LaSc2Cu9 (space group P6_3/mmc) by DFT-r2SCAN → ε″ (interband, 3 eV) 11, ε″ (interband, 5 eV) 6.6
ordered Sc0.75Al0.25N (space group Pm-3m), ε_[001] = -2.25%, uniaxial by DFT-HSE06 → computed Eg^dir 1.341 eV, strain energy 6.778 meV/atom, σ (uniaxial, tension positive) -9.200 GPa